Computed values

Q: What does r²SCAN give for La$_{2}$Mg$_{4}$CoPd intermetallic (Amm2, #38)?
A: The logarithmic volume derivative of the magnetic moment is 1.05 and the bulk modulus of elasticity is 49.9 GPa.

Q: What does r²SCAN give for the titanium aluminum antimonide Ti$_{6}$AlSb (Amm2, #38)?
A: The logarithmic volume derivative of the magnetic moment is 1.92 and the bulk modulus of elasticity is 119 GPa.

Task: estimate the r²SCAN result for CaY$_{7}$ intermetallic (Fm-3m, #225).
Answer: logarithmic volume derivative of the magnetic moment 0.42 and bulk modulus of elasticity 36.3 GPa

Task: estimate the r²SCAN result for GdAg2Si2 (I4/mmm).
Answer: logarithmic volume derivative of the magnetic moment 0.01 and bulk modulus of elasticity 104 GPa

Task: estimate the r²SCAN result for the cobalt hafnium germanide Co$_{2}$HfGe (Fm-3m, #225).
Answer: logarithmic volume derivative of the magnetic moment 0.98 and bulk modulus of elasticity 189 GPa

Task: estimate the r²SCAN result for NdMnSi2 (Cmcm) (remark: 4f moments left out).
Answer: logarithmic volume derivative of the magnetic moment 1.33 and bulk modulus of elasticity 83.3 GPa

Q: What does r²SCAN give for the yttrium chromium platinum germanide Y$_{2}$CrPt$_{4}$Ge$_{3}$ (P-4m2, #115)?
A: The logarithmic volume derivative of the magnetic moment is 0.81 and the bulk modulus of elasticity is 138 GPa.

Q: What does r²SCAN give for Hf4Fe7Si6 (Im-3m)?
A: The logarithmic volume derivative of the magnetic moment is 2.20 and the bulk modulus of elasticity is 168 GPa.

Q: What does r²SCAN give for La$_{2}$Sc$_{2}$Ge$_{2}$O (I4/mmm, #139)?
A: The logarithmic volume derivative of the magnetic moment is 1.79 and the bulk modulus of elasticity is 78.5 GPa.

Task: estimate the r²SCAN result for Cr$_{3}$Ga$_{4}$ intermetallic (C2/m, #12).
Answer: logarithmic volume derivative of the magnetic moment 1.16 and bulk modulus of elasticity 75.1 GPa

Q: What does r²SCAN give for CaY(BO$_{3}$)$_{2}$ (R-3, #148)?
A: The logarithmic volume derivative of the magnetic moment is 0.11 and the bulk modulus of elasticity is 97.8 GPa.

Q: What does r²SCAN give for La$_{2}$Ni$_{16}$In intermetallic (R3m, #160)?
A: The logarithmic volume derivative of the magnetic moment is 2.08 and the bulk modulus of elasticity is 152 GPa.

Q: What does r²SCAN give for the gadolinium rhenium boride GdReB$_{4}$ (Pbam, #55)?
A: The logarithmic volume derivative of the magnetic moment is 0.05 and the bulk modulus of elasticity is 233 GPa.

Q: What does r²SCAN give for Y$_{2}$CoCu intermetallic (Amm2, #38)?
A: The logarithmic volume derivative of the magnetic moment is 1.60 and the bulk modulus of elasticity is 66.2 GPa.

Task: estimate the r²SCAN result for Ta$_{3}$Mn$_{8}$Al intermetallic (P3m1, #156).
Answer: logarithmic volume derivative of the magnetic moment 2.48 and bulk modulus of elasticity 124 GPa

Task: estimate the r2SCAN+U result for V4O9 (Pnma).
Answer: logarithmic volume derivative of the magnetic moment 0.18 and bulk modulus of elasticity 110 GPa

Q: What does r²SCAN give for FeZn (P4/mmm)?
A: The logarithmic volume derivative of the magnetic moment is 0.60 and the bulk modulus of elasticity is 139 GPa.

Q: What does r²SCAN give for Sc$_{5}$Ga$_{2}$Sn intermetallic (I4/mcm, #140)?
A: The logarithmic volume derivative of the magnetic moment is 0.66 and the bulk modulus of elasticity is 75.4 GPa.

Task: estimate the r²SCAN result for La3ZnIn (Cmcm).
Answer: logarithmic volume derivative of the magnetic moment 1.28 and bulk modulus of elasticity 38.4 GPa

Q: What does r²SCAN give for CoAu$_{5}$ intermetallic (P4/mmm, #123)?
A: The logarithmic volume derivative of the magnetic moment is 0.51 and the bulk modulus of elasticity is 151 GPa.

Task: estimate the r²SCAN result for Ba4Mg (I4/mmm).
Answer: logarithmic volume derivative of the magnetic moment -0.07 and bulk modulus of elasticity 10.2 GPa

Q: What does r2SCAN+U give for the rubidium cobalt fluoride RbCoF$_{3}$ (Cmcm, #63)?
A: The logarithmic volume derivative of the magnetic moment is 0.04 and the bulk modulus of elasticity is 64.6 GPa.
As measured, RbCoF3 (perovskite (cubic), Pm-3m) has a bulk modulus of 80.13 GPa (295 K, adiabatic, ultrasonic pulse).

Task: estimate the r²SCAN result for Mn4Rh3Pt (R-3m).
Answer: logarithmic volume derivative of the magnetic moment 0.37 and bulk modulus of elasticity 175 GPa

Q: What does r²SCAN give for FeNi12Ga3 (P4/mmm)?
A: The logarithmic volume derivative of the magnetic moment is 0.74 and the bulk modulus of elasticity is 204 GPa.

Task: estimate the r²SCAN result for ZrTaV$_{4}$ intermetallic (F-43m, #216).
Answer: logarithmic volume derivative of the magnetic moment 7.15 and bulk modulus of elasticity 158 GPa

Task: estimate the r²SCAN result for Cr$_{3}$Co intermetallic (Pm-3n, #223).
Answer: logarithmic volume derivative of the magnetic moment 3.64 and bulk modulus of elasticity 133 GPa

Q: What does r²SCAN give for the hafnium iron phosphide HfFeP (P-62m, #189)?
A: The logarithmic volume derivative of the magnetic moment is 1.53 and the bulk modulus of elasticity is 184 GPa.

Q: What does r²SCAN give for YV2Ge2 (I4/mmm)?
A: The logarithmic volume derivative of the magnetic moment is 5.81 and the bulk modulus of elasticity is 101 GPa.

Q: What does r2SCAN+U give for Fe(H$_{2}$PO$_{4}$)$_{3}$ (R-3c, #167)?
A: The logarithmic volume derivative of the magnetic moment is 0.01 and the bulk modulus of elasticity is 40.0 GPa.

Task: estimate the r2SCAN+rVV10 result for the barium nickel rhodium silicide Ba$_{2}$NiRhSi$_{2}$ (P-4m2, #115).
Answer: logarithmic volume derivative of the magnetic moment 3.30 and bulk modulus of elasticity 26.9 GPa

Task: estimate the r²SCAN result for Sc$_{2}$MgZr$_{3}$ intermetallic (Cmcm, #63).
Answer: logarithmic volume derivative of the magnetic moment 0.33 and bulk modulus of elasticity 67.3 GPa